Simulation summary

SnZnNi (F-43m) by r2SCAN → ε_2 at 0.5 eV excluding the intraband (Drude) term 21, ε_2 at 0.75 eV excluding the intraband (Drude) term 27, ε_2 at 1 eV excluding the intraband (Drude) term 9.6, ε_2 at 1.25 eV excluding the intraband (Drude) term 4.9, ε_2 at 1.5 eV excluding the intraband (Drude) term 3.9, ε_2 at 2 eV excluding the intraband (Drude) term 9.0
Ga4Pt2YGd (Amm2) by r2SCAN → electric field gradient V_zz at Gd -11.2 ×10²¹ V/m², electric field gradient asymmetry η at the gadolinium nucleus 0.97, absolute value of the nuclear quadrupole coupling constant of gadolinium 343 MHz, maximum gadolinium nuclear quadrupole resonance (NQR) frequency 197 MHz, electric field gradient V_zz at Y -5.46 ×10²¹ V/m², electric field gradient asymmetry η at the yttrium nucleus 0.92
Cu2AgAsTe4 (I-42m), -1.6% biaxial strain in the (001) plane by PET-OMAD-S (machine-learned potential) → energy relative to the unstrained structure 2.204 meV/atom, average in-plane stress (tensile positive) -0.797 GPa
NiLa2As (Cmcm) by r2SCAN+rVV10 → ε′(633 nm) 5.2, imaginary part of the dielectric constant at a wavelength of 633 nm 11
InBiBa2Se5(100) slab (Cmc21), top layer a half-occupied layer of InBiBa2Se5, then InBiBa2Se5, from the bulk band edges by HSE06 → surface EA 3.27 eV
Sr2CaUP4 (P2/m) by r2SCAN+rVV10 shifted to the HSE06 gap → refractive index n (λ → ∞) 3.24, high-frequency dielectric constant ε_∞ 10.5, 589 nm refractive index 3.70, double refraction at long wavelengths 0.350, birefringence value (Δn) at λ = 589 nm 0.801, photon energy at which the direct absorption coefficient reaches 1 μm⁻¹ 1.07 eV
RuFeMn2N4 (P1) by r2SCAN → Bader partial charge averaged over Mn sites 1.39 e, Bader partial charge averaged over Fe sites 1.24 e, Bader partial charge averaged over Ru sites 1.12 e, Bader partial charge averaged over N sites -1.29 e
TbLa2Cs3Se6 (C2/m) by r2SCAN+rVV10 → electric field gradient V_zz at La 4.93 ×10²¹ V/m², electric field gradient asymmetry η at the lanthanum nucleus 0.03, absolute value of the nuclear quadrupole coupling constant of lanthanum 24.6 MHz, maximum lanthanum nuclear quadrupole resonance (NQR) frequency 5.26 MHz
Zn3PdRh2 (P4/mmm), at 8 GPa by r2SCAN (remark: without LO-TO splitting) → top zone-centre optical mode 245 cm⁻¹
MoMg3O6 (R3), free carriers (electrons) by HSE06 + spin-orbit coupling → maximum PF/τ at room temperature 20 ×10¹⁰ W/(m K² s), maximum PF/τ at 600 K 28 ×10¹⁰ W/(m K² s), maximum PF/τ at 900 K 27 ×10¹⁰ W/(m K² s)
Si3Ge(210) [diamond structure (310)] deposited on CuAlTe2(001) by r2SCAN+rVV10 with HSE06 band edges → VBM of Si3Ge relative to CuAlTe2 0.167 eV, CBM of Si3Ge relative to CuAlTe2 -1.12 eV
Pt2AuZn6 (C2/m) by r2SCAN → spectral width of the hyperbolic regime 0.00 eV, average interband contribution to Im(ε) in the 800–2500 nm range 43
amorphous Si36.36N18.18O45.45 (at.%), O_N, mean over sites, Fermi level at the valence band's top, against O2 molecules and N2 molecules by HSE06 (remark: this method failed its lab check in oxides; a learned potential made the glass; HSE06 spreads holes too much in silica; a lower structure may be missing) → formation energy in charge state +1 -4.23 eV, formation energy in charge state 0 -1.20 eV
ordered Mg0.5Cd0.25Zn0.25S(101) slab (I-42m), top layer a half-occupied layer of S, then Mg, from the bulk band edges by HSE06 → surface EA 3.66 eV
RePt3O6 (Cmmm) by SOGGA → heat of formation -0.47 eV atom⁻¹
Fe5Pd (Cmmm) by r2SCAN → Fe 3d orbital occupancy per atom 6.7, occupied Fe 3d band centre relative to E_F -2.71 eV, Pd 4d orbital occupancy per atom 9.3, occupied Pd 4d band centre relative to E_F -4.19 eV